First-principles data

Tc6Cs4S13 (C2/c)
functional: r2SCAN+rVV10
cell volume V: 2277 Å³
number of formula units Z: 4

Li2ZnZrO4 (I-4m2)
functional: r2SCAN meta-GGA
cell volume V: 158.7 Å³
number of atoms in the cell: 16
volume per atom: 9.920 Å³

LiHo3Se4 (I4/mmm)
functional: r2SCAN meta-GGA
cell volume V (16 atoms): 364.6 Å³
volume per atom: 22.79 Å³

Ga3NiMg4 (Pmm2)
functional: r2SCAN meta-GGA
cell volume V (Z = 1): 141.8 Å³

ordered NaZn0.75Hg0.25As (I-42m)
functional: PET-OMat-S (machine-learned potential)
cell volume V: 526.3 Å³
number of atoms in the cell: 24

Al5Mg7Ba (Imm2)
functional: r2SCAN meta-GGA
cell volume V: 568.1 Å³
number of formula units Z: 2
volume per atom: 21.85 Å³

TiZrI5Br (Cm)
functional: r2SCAN+D3(BJ)
cell volume V: 582.5 Å³
number of formula units Z: 2

C5H3Br2Cl2HgN (P21/c)
functional: r2SCAN+rVV10
cell volume V: 950.9 Å³
number of formula units Z: 4

ZnCdMg2S4 (P-4m2)
functional: DFT (PBEsol)
cell volume V: 177.5 Å³
number of formula units Z: 1

PbO (P21/c)
functional: r2SCAN+rVV10
cell volume V: 311.2 Å³
number of atoms in the cell: 16

Mn2O3 (Ia-3)
functional: DFT (PBEsol)
cell volume V: 825.8 Å³
number of formula units Z: 16
volume per atom: 10.32 Å³

IrSbS (Pca21)
functional: DFT (PBEsol)
cell volume V (12 atoms): 219.0 Å³
volume per atom: 18.25 Å³

NiCo3GeSi3 (R3)
functional: PET-OMat-S (machine-learned potential)
cell volume V (hexagonal axes): 272.8 Å³
number of atoms in the cell: 24

BeGaBO4 (I-4)
functional: HSE06 hybrid DFT
cell volume V: 122.4 Å³
number of atoms in the cell: 14

Ru3MnY2 (R-3m)
functional: r2SCAN meta-GGA
cell volume V (hexagonal axes): 320.9 Å³
number of atoms in the cell: 18

Cd2SrH6 (P-31m)
functional: r2SCAN meta-GGA
cell volume V: 127.7 Å³
number of atoms in the cell: 9